First-principles data

Formula; Space group; Case; Method; Remark; Formation energy E_f [eV]
Ir2BaO6; P-31m, trigonal; V_Ir^{×} defect, relative to the pure elements, supercell of 27 atoms; MACE-MPA-0 (machine-learned potential); -; 3.53
In6GaAs7; I-4m2; neutral Li interstitial, 28-atom cell, from the pure elements; HSE06 hybrid DFT; doubtful: it includes the strain energy of another functional's geometry; 0.13
MnLaSiN; P4/nmm, tetragonal; V_Si^{×} defect, relative to the pure elements, supercell of 32 atoms; SevenNet-l3i5 (machine-learned potential); -; 2.70
MgFeIr2; Fm-3m; neutral Ir-on-Mg antisite, 32-atom cell, from the pure elements; SevenNet-0 (machine-learned potential); -; 1.00
Pt6Mg2B; P4/mmm, tetragonal; Pt_i^{×} defect, relative to the pure elements, supercell of 36 atoms; PET-OMat-S (machine-learned potential); -; 2.23
NiCu3; C2/m; neutral Cu vacancy (site 3 of 3), 32-atom cell, Cu-rich; r2SCAN meta-GGA; -; 1.44
Cu2Pd5Hf; C2/m, monoclinic; V_Hf^{×} defect, relative to the pure elements, supercell of 32 atoms; r²SCAN+SOC; doubtful: it includes the strain energy of another functional's geometry; 4.91
Ba2SiSSe3; P21/m, monoclinic; V_Ba^{×} defect (11-fold site), relative to the pure elements, supercell of 28 atoms; r2SCAN meta-GGA; -; 7.36
YPt4In4; P63/mmc; neutral Pt vacancy, site 4f at 1/3 2/3 0.09, Pt-rich; r2SCAN meta-GGA; -; 1.65
OsCa3LiO6; R-3c, rhombohedral; V_Li^{×} defect, in the lithium-rich limit; r2SCAN meta-GGA; -; 3.17
Ga3In3N4As2; P3m1, trigonal; As_Ga^{×} defect (site 2 of 3), relative to the pure elements, supercell of 36 atoms; SevenNet-0 (machine-learned potential); -; 1.36
GaSc4Te2Se; P2/m, monoclinic; V_Te^{×} defect (site 1 of 2), relative to the pure elements, supercell of 32 atoms; DFT (PBEsol); -; 3.47
Nb15MnLaBa7O48; P1, triclinic; V_O^{×} defect, in the oxygen-rich limit; r2SCAN meta-GGA; -; 2.73
Ga8AsSb7; Amm2, orthorhombic; V_Ga^{×} defect (site 2 of 5), relative to the pure elements, supercell of 32 atoms; MACE-MPA-0 (machine-learned potential); -; 1.31
Hf3Te2; I4/mmm, tetragonal; V_Hf^{×} defect, lattice site 4e, (x, y, z) = (0, 0, 0.41), at the Hf-rich chemical potential; r²SCAN+rVV10; -; 2.46
InGeGaTe3; P3m1; neutral Te interstitial, 24-atom cell, from the pure elements; BLYP; doubtful: it includes the strain energy of another functional's geometry; 4.54
In7MgSr2; P-4m2, tetragonal; Ar_i^{×} defect, relative to the pure elements, supercell of 30 atoms; r²SCAN+SOC; doubtful: it includes the strain energy of another functional's geometry; 3.09
Ir2Sc2O7; Fd-3m, cubic; V_O^{×} defect (next to 4 Sc), relative to the pure elements, supercell of 44 atoms; MACE-MPA-0 (machine-learned potential); -; 4.28
Al5Ni; I4/mcm, tetragonal; Al_Ni^{×} defect, Ni-rich environment, 48 atoms per supercell; SevenNet-l3i5 (machine-learned potential); -; 2.91
Mn3As; Cmcm; neutral Mn vacancy, site 4c at 0 0.81 0.25, Mn-rich; r2SCAN meta-GGA; -; 0.64
RuNbGe; P-6m2, hexagonal; V_Ru^{×} defect, relative to the pure elements, supercell of 36 atoms; optB88-vdW; doubtful: it includes the strain energy of another functional's geometry; 1.83
Pb2K2AsSb; P3m1, trigonal; Sb_Pb^{×} defect (next to 3 Sb), relative to the pure elements, supercell of 24 atoms; DFT (PBEsol); doubtful; 0.22
ZrCuSn; P31m; neutral Cu-on-Zr antisite, 27-atom cell, from the pure elements; r²SCAN+SOC; doubtful: it includes the strain energy of another functional's geometry; 1.49
Ga3In3P4As2; Pmm2, orthorhombic; P_In^{×} defect (next to 2 As and 2 P), relative to the pure elements, supercell of 24 atoms; SevenNet-l3i5 (machine-learned potential); -; 1.33